La2TiS5 (lanthanum titanium sulfide) (Pnma) / r2SCAN meta-GGA / mean force-constant self-term for La: 126 N/m / mean force-constant self-term for Ti: 147 N/m / mean force-constant self-term for S: 109 N/m
ordered InAs0.75P0.25 (Pmm2) / r2SCAN+rVV10 / mean force-constant self-term for In: 134 N/m / mean force-constant self-term for As: 156 N/m / mean force-constant self-term for P: 157 N/m